LaFe₂Ge₂ (#139), (1 0 3) surface plane / r2SCAN / surface energy 1.1 J/m2
rhombohedral molybdenum diboride / PBEsol+DMFT / largest lasting moment of a d shell in the paramagnet 0.085 μB / largest instantaneous moment of a d shell 1.721 μB